Compound & Symmetry & Method & Result \\
\hline
Ba3Al3As5 & R-3c & r2SCAN+rVV10 & C$_{11}$ 61.3 GPa; C$_{12}$ 32.8 GPa; C$_{13}$ 24.8 GPa; C$_{33}$ 74.2 GPa; C$_{44}$ 27.6 GPa; C$_{14}$ -3.0 GPa \\
orthorhombic Cu$_7$Ag & Pmmm & r2SCAN & C$_{11}$ 225 GPa; C$_{12}$ 143 GPa; C$_{13}$ 96.5 GPa; C$_{22}$ 168 GPa; C$_{23}$ 142 GPa; C$_{33}$ 201 GPa \\
CuGa5Te8 & C2 & r2SCAN+rVV10 and r2SCAN & C$_{44}$ 30.8 GPa; C$_{55}$ 14.9 GPa; C$_{66}$ 30.7 GPa; C$_{15}$ -0.1 GPa; C$_{25}$ 0.0 GPa; C$_{35}$ 0.0 GPa \\
orthorhombic Sb$_2$O$_2$(SO$_4$) & P2$_1$2$_1$2 & r2SCAN+rVV10 & C$_{11}$ 70.6 GPa; C$_{12}$ 17.4 GPa; C$_{13}$ 10.8 GPa; C$_{22}$ 74.9 GPa; C$_{23}$ 18.7 GPa; C$_{33}$ 36.6 GPa \\
La3Pd2CuAl3 & P-62m & r2SCAN & C$_{11}$ 103 GPa; C$_{12}$ 52.9 GPa; C$_{13}$ 65.9 GPa; C$_{33}$ 151 GPa; C$_{44}$ 49.4 GPa \\
ScCr(BO3)2 & R-3 & r2SCAN+U & C$_{11}$ 398 GPa; C$_{12}$ 142 GPa; C$_{13}$ 120 GPa; C$_{33}$ 241 GPa; C$_{44}$ 94.6 GPa; C$_{14}$ 34.7 GPa \\
orthorhombic Au$_3$Zn$_4$ & Immm & r2SCAN & C$_{44}$ 46.7 GPa; C$_{55}$ 41.9 GPa; C$_{66}$ 32.7 GPa \\
hexagonal Ti$_3$MnNi$_2$Al$_3$ & P-62m & r2SCAN & C$_{11}$ 244 GPa; C$_{12}$ 119 GPa; C$_{13}$ 99.7 GPa; C$_{33}$ 188 GPa; C$_{44}$ 55.5 GPa \\
hexagonal Ba$_2$Sr$_3$InGa$_5$ & P-6m2 & r2SCAN & C$_{11}$ 55.5 GPa; C$_{12}$ 20.3 GPa; C$_{13}$ 23.7 GPa; C$_{33}$ 56.9 GPa; C$_{44}$ 19.9 GPa \\
cubic ZrTaAl$_4$ & F-43m & r2SCAN & C$_{11}$ 287 GPa; C$_{12}$ 65.8 GPa; C$_{44}$ 93.5 GPa \\
tetragonal NbPt$_9$Sn$_2$ & P4/mmm & r2SCAN & C$_{11}$ 319 GPa; C$_{12}$ 192 GPa; C$_{13}$ 184 GPa; C$_{33}$ 308 GPa; C$_{44}$ 60.3 GPa; C$_{66}$ 93.4 GPa \\
monoclinic AgZn$_6$Al$_5$ & C2/m & r2SCAN & C$_{46}$ -15.1 GPa \\